First-principles data

## HfTiSi (P-62m)
DFT-PBEsol results
volume of the conventional unit cell (9 atoms): 150.9 Å³

## tetragonal NaZnBiSb (sodium zinc bismuth antimonide) (I4/mmm)
PET-OMat-S (machine-learned potential) results
unit cell volume: 448.4 Å³
number of formula units Z: 4

## monoclinic LiCo2O4 (lithium cobalt oxide) (P2/c)
r2SCAN+U results
unit cell volume (Z = 2): 132.3 Å³

## cubic potassium hexachlorostannate (Fm-3m)
r2SCAN+rVV10 results
volume of the conventional unit cell: 964.8 Å³
number of atoms in the cell: 36
volume per atom: 26.80 Å³

## trigonal In3GaAl2N6 (indium gallium aluminum nitride) (P3m1)
PET-MAD-S 1.6+D3(BJ) (machine-learned potential) results
unit-cell volume (Z = 1): 155.4 Å³

## cubic Ga-Pb-Bi compound GaPbBi2 (Fm-3m)
hybrid DFT (HSE06) results
unit cell volume (Z = 4): 459.2 Å³

## orthorhombic Ca-La-Rh-Ga compound CaLaRhGa (Amm2)
DFT (r2SCAN) results
unit cell volume (Z = 2): 199.0 Å³
volume per atom: 24.88 Å³

## orthorhombic Ir-Ni-Ag-Al compound Ir2NiAgAl4 (Cmmm)
SevenNet-0 (machine-learned potential) results
unit cell volume: 225.8 Å³
number of atoms in the cell: 16
volume per atom: 14.11 Å³

## monoclinic zirconium disulfide (P2_1/c)
MACE-MPA-0+D3(BJ) (machine-learned potential) results
volume of the unit cell: 231.9 Å³
number of formula units Z: 4

## cubic Ba3MgGe2 (barium magnesium germanide) (Pn-3m)
DFT-PBEsol results
unit cell volume: 446.9 Å³
number of atoms in the cell: 12

## CaZnGe2 (R-3m)
AM05 results
unit cell volume (hexagonal axes): 248.3 Å³
number of formula units Z: 3

## tetragonal Mg2Pt4Ag2B (magnesium platinum silver boride) (I4/mmm)
PET-OMAD-S (machine-learned potential) results
unit cell volume: 269.6 Å³
number of atoms in the cell: 18

## RhTe3 (Pnnm)
DFT-PBEsol results
volume of the unit cell: 399.7 Å³
number of formula units Z: 4
volume per atom: 24.98 Å³

## tetragonal Ra-Mn-Bi compound RaMnBi2 (I4/mmm)
r2SCAN+rVV10 results
unit-cell volume: 545.9 Å³
number of formula units Z: 4

## trigonal NaAgCl2 (sodium silver chloride) (P-3m1)
DFT (LDA) results
conventional cell volume: 241.7 Å³
number of formula units Z: 3
volume per atom: 20.14 Å³

## K3O(NO2) (P-421m)
r2SCAN+rVV10 results
cell volume (Z = 2): 258.9 Å³